First-principles data

formula	space group	theory	result
Sr2TiSnO6	P4/mmm	MACE-MPA-0 (machine-learned potential)	cell volume V 130.1 Å³; number of formula units Z 1
NaSrOsSiO6	F-43m	hybrid DFT (HSE06)	cell volume V (Z = 4) 415.6 Å³
Ag7Cu	Fmmm	PET-OMat-S (machine-learned potential)	cell volume V (Z = 4) 547.9 Å³
Ga6Al2P4SbAs3	Cm	DFT (r2SCAN)	cell volume V 710.4 Å³; number of formula units Z 2
AgZnGaTe3	I-42d	r2SCAN+rVV10	cell volume V (48 atoms) 1413 Å³; volume per atom 29.43 Å³
Au2CdSnO4	P4mm	rVV10	cell volume V 130.5 Å³; number of formula units Z 1
AgBiSeF2	Cmcm	PET-MAD-S 1.6 (machine-learned potential)	cell volume V 431.7 Å³; number of formula units Z 4
Pa5Bi3Sb	P63/mcm	r2SCAN+rVV10	cell volume V 486.4 Å³; number of formula units Z 2
Sc2TiSi	I-4	DFT (r2SCAN)	cell volume V 636.5 Å³; number of atoms in the cell 32
RbAgS	P63/mmc	DFT (r2SCAN)	cell volume V (6 atoms) 162.1 Å³; volume per atom 27.02 Å³
HfTa2N	P4/nmm	DFT (r2SCAN)	cell volume V 120.8 Å³; number of atoms in the cell 8
Ba3La3As2PSe3	Cm	DFT (r2SCAN)	cell volume V (24 atoms) 787.5 Å³